Simulation summary

AlCsH6LiRb (F-43m)
functional: r²SCAN+rVV10
formation energy: -0.34 eV atom⁻¹